SrAgZn2Ge [Imm2] by r²SCAN => ΔEf -0.33 eV atom⁻¹
ScGa4AlP6 [P3m1] by r²SCAN => ΔEf -0.64 eV atom⁻¹
In3Sc2P5 [R-3m] by vdW-DF-cx (remark: doubtful: it includes the strain energy of another functional's geometry) => ΔEf -0.55 eV atom⁻¹
Mn3S2Se [P6_3mc] by PET-OMat-S (machine-learned potential) => ΔEf -0.47 eV atom⁻¹